Calculated properties

We ran r²SCAN+U on orthorhombic Ti<sub>3</sub>SiO<sub>6</sub> [Pca2<sub>1</sub>] and found that its unit cell volume is 424.0 Å³ and its number of atoms in the cell is 40.
When HfGeO4 [I41/amd] is calculated with MS1, the unit cell volume (24 atoms) is 277.3 Å³.